When an ultrathin sheet of tetradymite-type Sb₂SeTe₂ (layer count 2) is calculated with r2SCAN+D4, the cleavage energy is 0.26 J/m². When a sheet of PtSSe (space group P21/m) (2 layers) is calculated with DFT-LDA, the cleavage energy is 0.46 J/m². When a sheet of In2TeSe (space group R3m) (1 layer) is calculated with r2SCAN+D3(BJ), the cleavage energy is 0.25 J/m². We ran rVV10 on a sheet of ScBiSb2Te6 (space group Cm) (2 layers) and found that its cleavage energy is 0.44 J/m². When a sheet of BiIr2NbS8 (space group Pmn21) (1 layer) is calculated with r2SCAN+D3(BJ), the cleavage energy is 0.37 J/m². When an ultrathin sheet of 3R-MoS₂ (layer count 3) is calculated with PET-MAD-S 1.6+D3(BJ) (machine-learned potential), the cleavage energy is 0.51 J/m².